First-principles data

Formula  Symmetry  Method  Result
FePd₂Ni  P4/mmm  PBEsol  volume of the unit cell (4 atoms) 51.78 Å³
CdZn₂Mg₃Se₆  P31m  MACE-MPA-0 (machine-learned potential)  unit-cell volume 318.0 Å³; number of atoms in the cell 12
ordered InP₀.₆Sb₀.₄  I-4m2  PBEsol  cell volume 576.5 Å³; number of atoms in the cell 20; volume per atom 28.82 Å³
MgNaAs  P4/nmm  r2SCAN+rVV10  volume of the unit cell 135.8 Å³; number of atoms in the cell 6
Ge₄Sb₂Se₇  R-3m  rev-vdW-DF2  cell volume (hexagonal axes) 946.7 Å³; number of atoms in the cell 39; volume per atom 24.27 Å³
MgAc₂GeO₆  P4/mmm  r2SCAN  conventional cell volume (Z = 1) 122.8 Å³
Hg3SeTe2  I-4m2  Stillinger-Weber (force field)  conventional cell volume 381.3 Å³; number of formula units Z 2
scheelite-type zirconium(IV) silicate  -  rigid-ion Morse (force field)  unit-cell volume 238.5 Å³; number of formula units Z 4